## BaRh$_2$Ge$_4$S$_6$ [Pbca, #61], at T = 600 K
r²SCAN results
median mean free path of heat-carrying phonons: 23 nm
median v$_g$ of heat-carrying phonons: 2.6 km s⁻¹
median phonon lifetime (heat-carrying modes): 8.7 ps

## TaCo4Cu [F-43m]
HSE results
remark: doubtful: the run may have ended in a false, metastable or unconverged electronic or spin state
DOS near E$_F$ (about ±0.4 eV): 0.496 states/eV per atom
spin polarization near the Fermi level: -34.05 %
highest spin magnetic moment among all atomic sites: 1.936 μB

## CuAgP$_2$N$_4$ [P222$_1$, #17], superlattice with a 2 + 2 repeat
GGA-PBEsol results
electron effective mass m*: 0.43 mₑ

## rubidium gallium fluoride (RbGaF$_3$) [P$\bar{1}$, #2]
r2SCAN+D3(BJ)-ATM+SOC results
formation energy per atom: -2.8 eV/atom

## strontium ruthenium iridium phosphide (SrRuIrP$_2$) [I$\bar{4}$m2, #119]
r²SCAN results
calculated bandgap energy: 0.0 eV

## Li (110)/TaB (111)
r2SCAN+rVV10 results
interfacial work of separation: 2.26 J/m²
work of adhesion W$_{ad}$ (at most 2γ_metal): 1.10 J/m²
wetting angle: 0 °
equilibrium interface separation d$_{eq}$: 1.82 Å

## Ca2CoPt3Ge4 [P-4m2]
r²SCAN results
V/N: 18 Å³ per atom

## zirconium selenide (Zr$_2$Se) [C2/m, #12]
HSE results
calculated bandgap energy: 0.0 eV

## WMo$_3$Te$_2$Se$_6$ [P$\bar{6}$m2, #187]
r2SCAN+rVV10 results
V/N: 22 Å³ per atom

## yttrium arsenide (Y$_4$As$_3$) [R$\bar{3}$m, #166]
optB86b-vdW results
ρ$_{calc}$: 5.24 g/cc
energy above the lowest-energy combination of other phases: 53 meV atom⁻¹
Fermi-level density of states: 0.36 per eV per atom

## niobium nitride (Nb$_5$N$_6$) [P6$_3$/mcm, #193], wavelength: 633, thickness: 10
GGA-PBEsol results
smallest principal plasma frequency ħω_p: 2.71 eV
intermediate-to-maximum principal plasma frequency ratio: 0.83
reflectance at 633 nm: 51 %
plasmonic quality factor −ε$_1$/ε$_2$ at 633 nm: 0.00
CIELAB lightness: 76
red–green coordinate a*: -2

## B-vanadium(V) oxide
r²SCAN results
m$_e$* at 14° from a: 0.64 mₑ
electron m* (∥ b): 2.4 mₑ
conduction-band effective mass at 14° from the normal to the (001) plane: 11 mₑ